1. MgB4 (Pnma): diffusion Monte Carlo on cohesion (with LDA's fixed nodes) cohesive energy by diffusion Monte Carlo 5.26 eV per atom
2. MgCN2 (R-3m): diffusion Monte Carlo on cohesion (with LDA's fixed nodes) cohesive energy by diffusion Monte Carlo 5.43 eV per atom